Within r2SCAN+rVV10, rhombohedral indium(II) selenide (space group R-3m) is found to have a unit cell volume (hexagonal axes) of 355.2 Å³ and a number of formula units Z of 6.

Within r2SCAN, triclinic CuNiGa4S8 (space group P1) is found to have a volume of the unit cell (Z = 1) of 285.0 Å³.

tetragonal KScNb2O6 (space group P4/mmm) was studied in PBE, where its unit cell volume equals 128.3 Å³ and its number of atoms in the cell equals 10.

Within PBE+U, orthorhombic dicesium chromium tetrachloride (space group Cmce) is found to have a cell volume of 957.9 Å³ and a number of formula units Z of 4.